According to MACE-MPA-0 (machine-learned potential), intermetallic CaSc₂Zn₆ in P6/mmm has a unit cell volume (Z = 1) of 168.4 Å³.
At the mBEEF level, the strontium tin sulfide SrSnS₂ in R3̄m shows a unit cell volume (hexagonal axes) of 322.0 Å³, a number of atoms in the cell of 12 and a volume per atom of 26.83 Å³.